* monoclinic NaSnF2Cl (P2_1/m, #11): HSE06 (remark: doubtful) effective mass of electrons 0.73 m_0
* rock-salt ScSe, temp. 600 K: r2SCAN third-order anharmonic force in classically sampled thermal configurations as a percent of the harmonic force 28, percent 4-phonon contribution to τ⁻¹ of heat-carrying phonons 30, tunnelling contribution as a percentage of thermal conductivity 7
* triclinic AgBi3O2(PO4)2 (P1, #1), F atom occupying an O lattice site, Wyckoff position 1a (0.82, 0.35, 0.01): r2SCAN with HSE06 band edges spectral width of the emission at T = 300 K (h⁺ capture, initial q = 0) 0.68 eV
* RbYMgTe3 (Cmcm): r2SCAN+rVV10 rubidium electric field gradient (Vzz) 0.31 ×10²¹ V/m², (Vxx − Vyy)/Vzz at the Rb site 0.84, magnitude of the Rb quadrupole coupling constant 0.992 MHz, highest-frequency Rb NQR line 0.551 MHz, yttrium electric field gradient (Vzz) 3.60 ×10²¹ V/m², (Vxx − Vyy)/Vzz at the Y site 0.09